DFT results

r2SCAN with HSE06 band edges gives ZrRh3 on an aluminum nitride (10-10) substrate (remark: this method failed its lab check) a Schottky barrier Φn of 2.98 eV and a Schottky barrier Φp of 2.63 eV.
r2SCAN+rVV10 with HSE06 band edges predicts that the rhombohedral PdCoO2(0001)/orthorhombic AlGaN2(100) [wurtzite (11-20)] contact (remark: this method failed a lab check: a barrier's change between two metals on one substrate) has a Schottky barrier Φn of 2.67 eV and a Schottky barrier Φp of 1.72 eV.
r2SCAN+rVV10 with HSE06 band edges predicts that I4/mmm MoSi2(101) on Pnma LaAsTe(001) (remark: this method failed a lab check: a barrier's change between two metals on one substrate) has a Schottky barrier Φn of 0.0347 eV.
r2SCAN with HSE06 band edges predicts that ruthenium on a beryllium telluride (001) substrate (remark: this method failed a lab check: a barrier's change between two contacts on one III–V crystal; this method failed a lab check: a barrier's change between two nitrides or other such compounds on Si or Ge) has a Schottky barrier Φn of 2.04 eV and a Schottky barrier Φp of 0.365 eV.
r2SCAN+rVV10 with HSE06 band edges gives the orthorhombic Hf3AlN(010)/cubic gallium nitride (110) contact (remark: this method failed a lab check: a barrier's change between two metals on one substrate) a Schottky barrier Φn of 0.54 eV and a Schottky barrier Φp of 2.46 eV.
r2SCAN+rVV10 with HSE06 band edges predicts that the cubic scandium trialuminide (100)/orthorhombic silicon diselenide (110) contact (remark: this method failed a lab check: a barrier's change between two metals on one substrate) has a Schottky barrier Φn of 0.19 eV and a Schottky barrier Φp of 2.46 eV.
r2SCAN+rVV10 with HSE06 band edges gives Ni(111) on In2O3(110) (bixbyite structure) a Schottky barrier Φn of -0.128 eV.
r2SCAN+rVV10 with HSE06 band edges predicts that the tetragonal tantalum phosphide (001)/tetragonal platinum(II) sulfide (101) contact (remark: this method failed a lab check: a barrier's change between two metals on one substrate) has a Schottky barrier Φn of 0.61 eV and a Schottky barrier Φp of 0.95 eV.
r2SCAN+rVV10 with HSE06 band edges gives the face-centered cubic aluminum(110)/monoclinic Ba3As14(010) contact (remark: this method failed a lab check: a barrier's change between two metals on one substrate) a Schottky barrier Φn of 0.725 eV and a Schottky barrier Φp of 1.03 eV.
In the lab, Ru on TiO2 shows a Schottky barrier for electrons of 0.6 eV (in air, 400 A thick Ru film; falls to zero in hydrogen). r2SCAN+rVV10 with HSE06 band edges predicts that the ruthenium(0001)/anatase-structured titanium dioxide (101) interface has a Schottky barrier Φn of 0.23 eV.
r2SCAN+rVV10 with HSE06 band edges predicts that the palladium(001)/Hf-terminated strontium hafnate (010) interface has a Schottky barrier Φn of 3.13 eV.
r2SCAN with HSE06 band edges gives NiGe on β-Ga2O3(001) (remark: this method failed its lab check) a Schottky barrier Φn of 0.50 eV and a Schottky barrier Φp of 3.68 eV.